With r²SCAN, we obtain for Al3C3Mn4Nb2 (space group C2/c) a N(E_F) of 0.42 per eV per atom.
With r²SCAN, we obtain for In3Mg2Zn (space group Cm) a N(E_F) of 0.34 per eV per atom.